DFT results

Crystal  Space group  Method  Remark  Result
RaMgGe  P4/nmm  r²SCAN  -  Ge-site Vzz 2.78 ×10²¹ V/m²; EFG asymmetry parameter η at the Ge site 0.00; Ge quadrupolar coupling constant CQ (absolute value) 13.2 MHz; highest NQR transition frequency for Ge 2.19 MHz
CaVAsO₆  P3̄1c  r²SCAN  has imaginary modes  frequency of the most unstable phonon mode -76 1/cm; highest phonon frequency ω_max 748 1/cm; highest Γ-point LO phonon wavenumber 745 1/cm